1. Li2Ge2AsP [Pm]: r2SCAN unit-cell volume 117.7 Å³, number of formula units Z 1
2. PbHOBr [P63mc]: PBEsol unit cell volume (8 atoms) 157.3 Å³
3. NbFeIrNi [P2/m]: PBEsol unit cell volume 51.92 Å³, number of formula units Z 1
4. Rb2CaCdF6 [Pmc21]: r2SCAN unit cell volume (Z = 2) 346.4 Å³
5. rhenium ditelluride [P-1]: r2SCAN+rVV10 conventional cell volume 311.8 Å³, number of atoms in the cell 12
6. Sc2InTe [R-3m]: PBEsol conventional cell volume (hexagonal axes, Z = 3) 291.0 Å³
7. PtSeTe [P3m1]: PET-OMat-S (machine-learned potential) volume of the unit cell 70.68 Å³, number of formula units Z 1
8. SnTa2O6 [P2/c]: r2SCAN volume of the conventional unit cell 263.5 Å³, number of formula units Z 2
9. FeNi5Zn2C2 [I4/mmm]: HSE06 unit-cell volume (Z = 2) 206.4 Å³, volume per atom 10.32 Å³
10. GeSiCSn [R3m]: rev-vdW-DF2 cell volume V (hexagonal axes) 212.1 Å³, number of atoms in the cell 12
11. PbSi2Ge3 [I-4m2]: PBE volume of the unit cell 302.8 Å³, number of formula units Z 2, volume per atom 25.23 Å³
12. K4CuBr5 [R3m]: r2SCAN volume of the conventional unit cell (hexagonal axes) 1255 Å³, number of atoms in the cell 30
13. L12 Pt3Ga [Pm-3m]: PBE conventional cell volume (Z = 1) 61.21 Å³
14. Mg2Zn2S3Te [R3m]: r2SCAN cell volume (hexagonal axes) 561.8 Å³, number of formula units Z 3
15. skippenite (Bi2Se2Te) [R-3m]: r2SCAN+D3(BJ) unit cell volume (hexagonal axes) 462.6 Å³, number of formula units Z 3
16. thallium(I) sulfide [P-3m1]: vdW-DF-cx volume of the unit cell (3 atoms) 88.83 Å³